First-principles data

Q: What does HSE06 give for the point defect V(In)^{0} (site 2 of 2) in rhombohedral CaIn2PbBr6 (No. 146) (supercell of 30 atoms)?
A: The calculated maximum gap around the Fermi energy is 1.801 eV, the calculated electronic gap between occupied and empty levels is 0.993 eV, the net spin magnetisation per cell is 1 μ_B and the highest spin moment of any atom is 0.409 μ_B.

Task: estimate the r²SCAN result for the Ti–6H-SiC(000-1) interface.
Answer: interfacial energy -1.50 J m-2

Task: estimate the r²SCAN result for hexagonal Zr2MnNi3 (No. 194) (remark: metallic, and in good metals electrons carry most of the heat).
Answer: Pugh's ductility index (B/G) 2.17, longitudinal acoustic velocity 5.58 km s⁻¹, transverse elastic wave velocity vt 2.98 km s⁻¹, average elastic wave velocity vm 3.33 km s⁻¹, Debye temperature θD 407 K and theoretical minimum κL 1.1 W m-1 K-1

Q: What does r²SCAN give for Y3RhB7 (Cmcm)?
A: The shear modulus G is 141 GPa, the tensile modulus is 331 GPa, the Poisson's ratio is 0.18, the ρ_calc is 5.72 g/cm³, the incompressibility K is 171 GPa and the elastic anisotropy (universal index) is 0.02.

Task: estimate the GW (G0W0 from PBE) result for HgCl2 (Pnma) (+1.5% biaxial strain in the (100) plane).
Answer: calculated smallest valence-to-conduction band gap at the same k-point 5.223 eV
Experiment gives unstrained HgCl2 (Pnma) a band gap of 4.4 eV.

Q: What does PBEsol give for orthorhombic ordered In0.25Ga0.75P0.25As0.75 (No. 38)?
A: The enthalpy of formation is -0.27 eV per atom.

Q: What does r²SCAN give for FeCo2Ni8 (C2/m)?
A: The shear modulus G is 103 GPa and the tensile modulus is 266 GPa.

Q: What does HSE12s give for monoclinic KTlO (No. 12) (uniaxial [100] strain of +1.6%, laterally clamped)?
A: The calculated smallest valence-to-conduction band gap at the same k-point is 2.555 eV.

Q: What does r²SCAN give for ZrMnCoP2 (I-4m2)?
A: The magnitude of the Mn quadrupole coupling constant is 2.82 MHz, the highest Mn NQR frequency is 0.846 MHz, the electric field gradient (EFG) Vzz at cobalt nuclei is 0.58 ×10²¹ V/m², the asymmetry parameter of the electric field gradient at Co is 0.00, the magnitude of the Co quadrupole coupling constant is 5.92 MHz and the highest Co NQR frequency is 1.27 MHz.

Task: estimate the r²SCAN result for CeAg2Ge2 (I4/mmm).
Answer: logarithmic volume derivative of the magnetic moment 0.59 and incompressibility K 86.0 GPa

Task: estimate the r²SCAN result for rhombohedral HfNF (No. 166).
Answer: energy separation ΔE to the next valence band 0.97 eV

Task: estimate the r²SCAN result for hexagonal MoN2 (No. 194).
Answer: root-mean-square displacement of Mo along one axis at 0 K 0.026 Å and root-mean-square displacement of N along one axis at 0 K 0.045 Å